K2GeCl4F2 (space group C2/m, monoclinic) | r2SCAN meta-GGA | E_above_hull 25 meV/atom | cohesive energy 3.44 eV atom⁻¹ | mass density 2.63 g/cc
KPuBr4 (space group C2/m, monoclinic) | r2SCAN+rVV10 | E_above_hull 71 meV/atom | cohesive energy 3.67 eV atom⁻¹ | mass density 4.65 g/cc | DFT+SOC formation energy -1.889 eV atom⁻¹